- Ba2TaO4 (space group I4/mmm, tetragonal): r2SCAN with the coupling to phonons r2SCAN Sommerfeld coefficient 6.34 mJ/(mol K²)
- Chevrel-phase HgMo6S8: r2SCAN with the coupling to phonons r2SCAN Sommerfeld coefficient 52.70 mJ/(mol K²)